Task: estimate the r²SCAN+rVV10 result for MgCd₂Se₃ (Imm2, #44) (evaluated at temperature T = 300 K).
Answer: frequency at which the normalised accumulated lattice thermal conductivity for 100 nm crystallites reaches 50% 38 cm^-1 and frequency at which the normalised accumulated lattice thermal conductivity for 100 nm crystallites reaches 90% 95 cm^-1

Task: estimate the DFT-r2SCAN result for Sr₂Rh₁₂As₇ (P6̄, #174).
Answer: density of states at the Fermi level 0.60 per eV per atom

Q: What does r²SCAN+rVV10 give for an orthorhombic W₂C(010)/tetragonal TeO₂(100) junction (remark: this method failed a lab check: work of separation)?
A: The separation work is 3.39 J m⁻².

Task: estimate the DFT-r2SCAN result for Li₃Be₃As₂P (P4/nmm, #129).
Answer: calculated density 3.02 g/cm^3, E_hull (compound itself excluded from the hull) 4 meV per atom and cohesive energy Ec 3.41 eV/atom